Computed values

monoclinic ZrO2 [P21/c]; DD-r2SCANH with spin-orbit coupling; excess of the least direct gap over the band gap by DD-r2SCANH: 0.05 eV
ZnN<sub>2</sub>O<sub>6</sub> [R-3, rhombohedral]; DD-r2SCANH with spin-orbit coupling; excess of the least direct gap over the band gap by DD-r2SCANH: 0.87 eV
B2O3 [P32]; DD-r2SCANH; excess of the least direct gap over the band gap by DD-r2SCANH: 0.00 eV
CuLuO<sub>2</sub> [R-3m, rhombohedral]; DD-r2SCANH with spin-orbit coupling; excess of the least direct gap over the band gap by DD-r2SCANH: 0.13 eV
TaCuRb<sub>2</sub>S<sub>4</sub> [Fddd, orthorhombic]; DD-r2SCANH with spin-orbit coupling; excess of the least direct gap over the band gap by DD-r2SCANH: 0.33 eV
BaYCuSe3 [Cmcm]; DD-r2SCANH with spin-orbit coupling; excess of the least direct gap over the band gap by DD-r2SCANH: 0.31 eV
double perovskite ReSr<sub>2</sub>LiO<sub>6</sub> [Fm-3m, cubic]; DD-r2SCANH with spin-orbit coupling; excess of the least direct gap over the band gap by DD-r2SCANH: 0.09 eV
PtCs<sub>2</sub>F<sub>6</sub> [Fm-3m, cubic]; DD-r2SCANH with spin-orbit coupling; excess of the least direct gap over the band gap by DD-r2SCANH: 0.03 eV
alpha-In<sub>2</sub>CdSe<sub>4</sub>; DD-r2SCANH with spin-orbit coupling; excess of the least direct gap over the band gap by DD-r2SCANH: 0.00 eV
tetragonal AgCsCl<sub>2</sub>; DD-r2SCANH with spin-orbit coupling; excess of the least direct gap over the band gap by DD-r2SCANH: 0.36 eV
ScAlB<sub>2</sub>O<sub>6</sub> [R-3, rhombohedral]; DD-r2SCANH; excess of the least direct gap over the band gap by DD-r2SCANH: 0.32 eV
TaBiSr<sub>2</sub>O<sub>6</sub> [Cmc2<sub>1</sub>, orthorhombic]; DD-r2SCANH with spin-orbit coupling; excess of the least direct gap over the band gap by DD-r2SCANH: 0.02 eV
Hf<sub>2</sub>TeO<sub>6</sub> [P2<sub>1</sub>/c, monoclinic]; DD-r2SCANH with spin-orbit coupling; excess of the least direct gap over the band gap by DD-r2SCANH: 0.18 eV
ZnYON [P3m1, trigonal]; DD-r2SCANH with spin-orbit coupling; excess of the least direct gap over the band gap by DD-r2SCANH: 0.00 eV
Li<sub>5</sub>AsO<sub>5</sub> [C2/m, monoclinic]; DD-r2SCANH with spin-orbit coupling; excess of the least direct gap over the band gap by DD-r2SCANH: 0.32 eV
AlBaLiF<sub>6</sub> [P-31c, trigonal]; DD-r2SCANH with spin-orbit coupling; excess of the least direct gap over the band gap by DD-r2SCANH: 0.00 eV
CsPO<sub>2</sub>S [P2<sub>1</sub>/c, monoclinic]; DD-r2SCANH with spin-orbit coupling; excess of the least direct gap over the band gap by DD-r2SCANH: 0.00 eV
cubic YOF [F-43m, cubic]; DD-r2SCANH with spin-orbit coupling; excess of the least direct gap over the band gap by DD-r2SCANH: 0.04 eV
Ga<sub>2</sub>ZnAsP<sub>2</sub>H<sub>3</sub>Se [Cmc2<sub>1</sub>, orthorhombic]; DD-r2SCANH with spin-orbit coupling; excess of the least direct gap over the band gap by DD-r2SCANH: 0.00 eV
MgSrSbH [P3m1, trigonal]; DD-r2SCANH with spin-orbit coupling; excess of the least direct gap over the band gap by DD-r2SCANH: 0.80 eV
Ba<sub>3</sub>P<sub>4</sub>O<sub>13</sub> [P1, triclinic]; DD-r2SCANH with spin-orbit coupling; excess of the least direct gap over the band gap by DD-r2SCANH: 0.00 eV
BaTa2O3(AsO4)2 [R-3m]; DD-r2SCANH with spin-orbit coupling; excess of the least direct gap over the band gap by DD-r2SCANH: 0.00 eV